A substitutional chromium impurity at the niobium site ($\mathrm{Cr_{Nb}}$) in triclinic Bi$_{7}$Nb$_{3}$O$_{18}$ (P1, triclinic) (at (0.83, 0.64, 0.79), Wyckoff 1a) was studied in r2SCAN with HSE06 band edges, where its ε(+/0) − E$_{v}$ equals 1.05 eV and its E$_{c}$ − ε(+/0) equals 2.21 eV.
Within r2SCAN with HSE06 band edges, an oxygen self-interstitial ($\mathrm{O_{i}}$) in orthorhombic Sm(SeO$_{3}$)Cl (Pnma, orthorhombic) (remark: further charges may be stable; 4f levels left out) is found to have an ε(0/-) − E$_{v}$ of 2.97 eV and an E$_{c}$ − ε(0/-) of 3.07 eV.
A complex of substitutional nitrogen and interstitial hydrogen ($\mathrm{N_{C}}$–$\mathrm{H_{i}}$) in cubic diamond (C) was studied in r²SCAN, where its ε(+/0) − E$_{v}$ equals 0.42 eV.
Within HSE06, Sn on Bi's site in Bi10Mo3O24 (C2) (site 4c at 0.24 0.48 0.81) is found to have an ε(+/-) − E$_{v}$ of 2.12 eV and an E$_{c}$ − ε(+/-) of 1.70 eV.
A complex of a substitutional nitrogen impurity at the oxygen site and a vacancy on the oxygen sublattice ($\mathrm{N_{O}}$–$\mathrm{V_{O}}$) in rutile SnO$_{2}$ (P4$_{2}$/mnm, tetragonal) was studied in r²SCAN (remark: at or just beyond a band edge in HSE06), where its ε(+/-) − E$_{v}$ equals 2.05 eV.
A substitutional neodymium impurity at the barium site ($\mathrm{Nd_{Ba}}$) in rhombohedral Ba$_{6}$SnNb$_{4}$O$_{18}$ (R$\bar{3}$m, rhombohedral) (6c (0, 0, 0.09)) was studied in HSE06 (remark: further charges may be stable; 4f levels left out), where its ε(+/0) − E$_{v}$ equals 4.05 eV and its E$_{c}$ − ε(+/0) equals 0.71 eV.
Within DD-RSH-CAM, Li on Zn's site in Sr2ZnSi2O7 (P-421m) (remark: further charges may be stable) is found to have an ε(0/-) − E$_{v}$ of 2.43 eV and an E$_{c}$ − ε(0/-) of 5.75 eV.
A substitutional beryllium impurity at the gallium site ($\mathrm{Be_{Ga}}$) in GaAs was studied in r2SCAN with HSE06 band edges, where its ε(0/-) − E$_{v}$ equals 0.03 eV and its E$_{c}$ − ε(0/-) equals 1.32 eV. In the lab, GaAs (F-43m) shows a defect level above the valence band of 0.028 eV (for Be, shallow acceptor). In the lab, GaAs (zincblende, F-43m) shows a defect level above the valence band of 0.028 eV (for Be, acceptor).
Within HSE06, interstitial Cu in amorphous Y2O3 (mean over sites) (remark: this method failed its lab check; a learned potential made the glass) is found to have an ε(0/-) − E$_{v}$ of 3.73 eV, an E$_{c}$ − ε(0/-) of 1.42 eV, an ε(+/-) − E$_{v}$ of 4.03 eV and an E$_{c}$ − ε(+/-) of 1.13 eV.
A vacancy on the strontium sublattice ($\mathrm{V_{Sr}}$) in tetragonal SrTiO$_{3}$ (I4/mcm, tetragonal) was studied in HSE06 (remark: sensitive to the host's soft mode; the perfect host can distort, which the reference lacks; the host may rearrange around v_Sr(0)), where its ε(0/2-) − E$_{v}$ equals 0.59 eV and its E$_{c}$ − ε(0/2-) equals 2.80 eV.
A substitutional germanium impurity at the phosphorus site ($\mathrm{Ge_{P}}$) in monoclinic CoP$_{2}$ (P2$_{1}$/c, monoclinic) (4e site (0.34, 0.63, 0.13)) was studied in r2SCAN with HSE06 band edges, where its ε(0/-) − E$_{v}$ equals 0.01 eV and its E$_{c}$ − ε(0/-) equals 0.76 eV.
Within HSE06, a substitutional germanium impurity at the boron site ($\mathrm{Ge_{B}}$) in orthorhombic BPS$_{4}$ (I222, orthorhombic) is found to have an ε(+/0) − E$_{v}$ of 1.81 eV, an E$_{c}$ − ε(+/0) of 1.28 eV, an ε(0/-) − E$_{v}$ of 2.03 eV and an E$_{c}$ − ε(0/-) of 1.06 eV.
Within r2SCAN+rVV10 with HSE06 band edges, F on O's site in C6H6AgNO3S (P21/c) (site 4e at 0.11 0.5 0.76) is found to have an ε(0/-) − E$_{v}$ of 2.10 eV and an E$_{c}$ − ε(0/-) of 2.13 eV.
A complex of a substitutional magnesium impurity at the hafnium site and interstitial lithium ($\mathrm{Mg_{Hf}}$–$\mathrm{Li_{i}}$) in monoclinic HfO$_{2}$ (P2$_{1}$/c, monoclinic) was studied in PBE0 (remark: at or just beyond a band edge in HSE06), where its ε(-/2-) − E$_{v}$ equals 6.21 eV and its E$_{c}$ − ε(-/2-) equals 0.24 eV.
Within HSE06, W on Ta's site in Sr2TaN3 (C2/c) is found to have an ε(+/0) − E$_{v}$ of 2.83 eV, an E$_{c}$ − ε(+/0) of 0.69 eV, an ε(0/-) − E$_{v}$ of 3.07 eV and an E$_{c}$ − ε(0/-) of 0.44 eV.
Within r2SCAN with HSE06 band edges, a substitutional carbon impurity at the phosphorus site ($\mathrm{C_{P}}$) in zinc-blende BP is found to have an ε(0/-) − E$_{v}$ of 0.10 eV and an E$_{c}$ − ε(0/-) of 1.86 eV.
A complex of a substitutional aluminum impurity at the silicon site and a substitutional boron impurity at the silicon site ($\mathrm{Al_{Si}}$–$\mathrm{B_{Si}}$) in quartz (SiO$_{2}$) (P3$_{2}$21, trigonal) was studied in PBE0 (remark: the host may rearrange around Al_Si–B_Si(+1); the host may rearrange around Al_Si–B_Si(0)), where its ε(+/0) − E$_{v}$ equals 0.56 eV.
Within r2SCAN+rVV10 with HSE06 band edges, fluorine on the oxygen site ($\mathrm{F_{O}}$) in triclinic Te$_{2}$O$_{3}$F$_{2}$ (P$\bar{1}$, triclinic) (lattice site 2i, frac. coords [0.14, 0.68, 0.07]) (remark: further charges may be stable) is found to have an ε(+/-) − E$_{v}$ of 3.38 eV and an E$_{c}$ − ε(+/-) of 1.28 eV.
Within HSE06, a substitutional lanthanum impurity at the strontium site ($\mathrm{La_{Sr}}$) in orthorhombic Sr$_{4}$RhTaO$_{8}$ (Cmmm, orthorhombic) (lattice site 4i, frac. coords [0, 0.35, 0]) is found to have an ε(+/0) − E$_{v}$ of 2.88 eV, an E$_{c}$ − ε(+/0) of 0.62 eV, an ε(0/-) − E$_{v}$ of 3.11 eV and an E$_{c}$ − ε(0/-) of 0.39 eV.
Magnesium on the tungsten site ($\mathrm{Mg_{W}}$) in orthorhombic Mg$_{3}$WN$_{4}$ (Pmn2$_{1}$, orthorhombic) was studied in DD-RSH-CAM, where its ε(3+/2+) − E$_{v}$ equals 1.32 eV, its E$_{c}$ − ε(3+/2+) equals 4.25 eV, its ε(2+/+) − E$_{v}$ equals 2.30 eV, its E$_{c}$ − ε(2+/+) equals 3.27 eV, its ε(-/2-) − E$_{v}$ equals 3.15 eV and its E$_{c}$ − ε(-/2-) equals 2.42 eV.
Within r2SCAN with HSE06 band edges, a vacancy on the calcium sublattice ($\mathrm{V_{Ca}}$) in monoclinic CaS$_{3}$O$_{10}$ (P2$_{1}$/c, monoclinic) (remark: further charges may be stable) is found to have an ε(-/2-) − E$_{v}$ of 2.87 eV and an E$_{c}$ − ε(-/2-) of 4.41 eV.
Within r2SCAN with HSE06 band edges, a substitutional manganese impurity at the aluminum site ($\mathrm{Mn_{Al}}$) in beta-Ca$_{3}$Al$_{2}$N$_{4}$ is found to have an ε(0/-) − E$_{v}$ of 2.14 eV and an E$_{c}$ − ε(0/-) of 1.61 eV.
Interstitial Pt in PtO2 (P63mc) was studied in r2SCAN+rVV10 with HSE06 band edges (remark: further charges may be stable), where its ε(2+/+) − E$_{v}$ equals 1.05 eV, its E$_{c}$ − ε(2+/+) equals 1.99 eV, its ε(+/0) − E$_{v}$ equals 2.05 eV and its E$_{c}$ − ε(+/0) equals 0.99 eV.
Within r2SCAN with HSE06 band edges, Ba vacancy in BaSiO3 (P212121) (remark: further charges may be stable) is found to have an ε(-/2-) − E$_{v}$ of 1.95 eV and an E$_{c}$ − ε(-/2-) of 4.43 eV.
Sn on As's site in Ta4Co5As5 (I-4) (site 8g at 0.09 0.21 0.75) was studied in HSE06, where its ε(0/-) − E$_{v}$ equals 1.21 eV and its E$_{c}$ − ε(0/-) equals 0.67 eV.
Within r2SCAN with HSE06 band edges, a substitutional silicon impurity at the aluminum site ($\mathrm{Si_{Al}}$) in tetragonal Al$_{2}$CS (I$\bar{4}$2d, tetragonal) is found to have an ε(+/0) − E$_{v}$ of 2.48 eV and an E$_{c}$ − ε(+/0) of 0.05 eV.
B on C's site in Al4SiC4 (P63mc) (site 2b at 1/3 2/3 0.21) was studied in r2SCAN with HSE06 band edges (remark: further charges may be stable), where its ε(0/-) − E$_{v}$ equals 0.37 eV and its E$_{c}$ − ε(0/-) equals 1.57 eV.
Within r²SCAN, a substitutional lithium impurity at the zirconium site ($\mathrm{Li_{Zr}}$) in amorphous ZrO$_{2}$ (average over sites) (remark: the same calculation in HSE06 failed its lab check; a learned potential made the glass) is found to have an ε(-/2-) − E$_{v}$ of 1.13 eV, an ε(2-/3-) − E$_{v}$ of 0.54 eV and an ε(-/3-) − E$_{v}$ of 0.84 eV.
O vacancy in Ca4LaO(BO3)3 (Cm) (site 2a at 0.17 0 0.08) was studied in HSE06, where its ε(2+/+) − E$_{v}$ equals 2.93 eV, its E$_{c}$ − ε(2+/+) equals 3.12 eV, its ε(+/0) − E$_{v}$ equals 4.56 eV, its E$_{c}$ − ε(+/0) equals 1.50 eV, its ε(0/-) − E$_{v}$ equals 5.55 eV and its E$_{c}$ − ε(0/-) equals 0.51 eV.
O vacancy in TiSnO4 (I41md) (site 8b at 0 0.2 0.24) was studied in HSE06 (remark: further charges may be stable), where its ε(2+/0) − E$_{v}$ equals 2.74 eV and its E$_{c}$ − ε(2+/0) equals 0.70 eV.
Ru vacancy in RuSi4P4 (P1) was studied in r2SCAN with HSE06 band edges, where its ε(0/-) − E$_{v}$ equals 1.34 eV, its E$_{c}$ − ε(0/-) equals 0.90 eV, its ε(-/2-) − E$_{v}$ equals 1.68 eV and its E$_{c}$ − ε(-/2-) equals 0.56 eV.
A substitutional scandium impurity at the hafnium site ($\mathrm{Sc_{Hf}}$) in cubic HfS$_{2}$ (Fd$\bar{3}$m, cubic) was studied in HSE06, where its ε(+/-) − E$_{v}$ equals 0.19 eV and its E$_{c}$ − ε(+/-) equals 1.25 eV.